{"compound": "MgGaTlSe2Te2", "space_group": "C2", "method": "r2SCAN meta-GGA", "remark": "doubtful", "average ε_∞": 9.410, "directionally averaged long-wavelength refractive index": 3.068}
{"compound": "SrCaNCl", "space_group": "R-3m", "method": "DFT-LDA", "average ε_∞": 4.824, "directionally averaged long-wavelength refractive index": 2.196, "birefringence (n_e − n_o)": -0.103}
{"compound": "FrKCl2", "space_group": "R-3m", "method": "DFT (PBEsol)", "average ε_∞": 2.553, "directionally averaged long-wavelength refractive index": 1.598, "birefringence (n_e − n_o)": 0.006}
{"compound": "CsRb2Au3P2", "space_group": "R-3m", "method": "DFT (PBEsol)", "remark": "doubtful", "average ε_∞": 7.833, "directionally averaged long-wavelength refractive index": 2.799}
{"compound": "Cs2AgCl7", "space_group": "I4/mmm", "system": "+0.8% [001] uniaxial strain", "method": "DFT (PBEsol)", "remark": "doubtful", "average ε_∞": 5.750, "directionally averaged long-wavelength refractive index": 2.398}
{"compound": "K4H2O2BrCl", "space_group": "Pm", "method": "EV93", "average ε_∞": 2.301, "directionally averaged long-wavelength refractive index": 1.517}
{"compound": "LuScAu2O6", "space_group": "P2/m", "method": "r2SCAN meta-GGA", "remark": "doubtful", "average ε_∞": 6.718, "directionally averaged long-wavelength refractive index": 2.592}
{"compound": "Si2S3O", "space_group": "C2", "method": "GAM", "average ε_∞": 4.002, "directionally averaged long-wavelength refractive index": 2.000}